Within r2SCAN+U and HSE06, CuNiFe4O8 (copper nickel iron oxide) [#12] is found to have an ε(0) of 14.1.
Within r2SCAN-L, intermetallic Hf2PdIr [#225] (constrained to the Hf2MnIr lattice) (remark: doubtful) is found to have a Fermi-surface average of vF of 5.170 10⁵ m/s.
The point defect F_Se in AsSe2 [#5] (4c site (0.17, 0.79, 0.85), most favorable growth conditions for this defect) was studied in r2SCAN+rVV10 with HSE06 band edges (remark: further charges may be stable), where its defect formation enthalpy with the Fermi energy at midgap equals 1.10 eV.
intermetallic Ca2NiPt4Sn3 [#115] was studied in r2SCAN, where its formation energy equals -0.69 eV/atom.
Within r2SCAN+rVV10, CuP2Se [#61] is found to have a B0 of 49 GPa.
Within r2SCAN+rVV10 shifted to the HSE06 gap, K2FeVS4 (potassium iron vanadium sulfide) [#70] is found to have a long-wavelength refractive index of 2.28, an ε∞ of 5.18, a refractive index at 589 nm of 2.50, a double refraction at long wavelengths of 0.481, a birefringence at a wavelength of 589 nm of 0.766 and an energy at which direct absorption first reaches 1 per micrometre of 2.58 eV.
ZrNi2SiGe [#107] was studied in vdW-DF-C09, where its electronic DOS in a window of about ±0.4 eV centered on the Fermi energy equals 0.634 states/eV per atom.
Within MS0, intermetallic AgAuIn2 [#26] (1/1 superlattice) is found to have an electronic DOS in a window of about ±0.4 eV centered on the Fermi energy of 0.310 states/eV per atom.